Sr2LaPtO6 (P2_1/c) was studied in r²SCAN, where its E_above_hull equals 41 meV atom⁻¹, its cohesive energy of the solid equals 5.42 eV atom⁻¹, its DOS at the Fermi level equals 0.36 per eV per atom, its bare Sommerfeld coefficient equals 8.5 mJ/(mol K²), its density equals 6.79 g/cm³ and its DFT+SOC formation energy equals -2.415 eV atom⁻¹.
Within PBEsol+DMFT, AgNi7 (P4/mmm) is found to have a Sommerfeld coefficient of 175.68 mJ/(mol K²).
Y3Mg3CuAu2 (P-62m) was studied in r²SCAN, where its E_above_hull equals 0.0 meV atom⁻¹, its cohesive energy of the solid equals 3.71 eV atom⁻¹, its DOS at the Fermi level equals 0.70 per eV per atom, its bare Sommerfeld coefficient equals 14.85 mJ/(mol K²), its density equals 6.62 g/cm³ and its DFT+SOC formation energy equals -0.594 eV atom⁻¹.
Sr6Zn2In (Immm) was studied in r²SCAN, where its E_above_hull equals 21 meV atom⁻¹, its cohesive energy of the solid equals 2.01 eV atom⁻¹, its DOS at the Fermi level equals 0.63 per eV per atom, its bare Sommerfeld coefficient equals 13.41 mJ/(mol K²) and its density equals 3.68 g/cm³.
Zr3Ir6Fe2Co (C2/m) was studied in PBEsol+DMFT, where its Sommerfeld coefficient equals 94.37 mJ/(mol K²).
Within r²SCAN, NbRu3Ga2 (P4/mmm) is found to have an E_above_hull of 78 meV atom⁻¹, a cohesive energy of the solid of 5.60 eV atom⁻¹, a DOS at the Fermi level of 0.31 per eV per atom, a bare Sommerfeld coefficient of 4.44 mJ/(mol K²) and a density of 10.35 g/cm³.
Within r2SCAN, harmonic, at constant volume, Ti3Al2O (P4_132) is found to have a lattice specific heat at 298 K in the harmonic approximation (r2SCAN) of 125.4 J/(mol K).
Within r²SCAN, Y3CuGa2Al3 (P-62m) is found to have an E_above_hull of 0.0 meV atom⁻¹, a cohesive energy of the solid of 4.30 eV atom⁻¹, a DOS at the Fermi level of 0.47 per eV per atom, a bare Sommerfeld coefficient of 9.99 mJ/(mol K²) and a density of 5.14 g/cm³.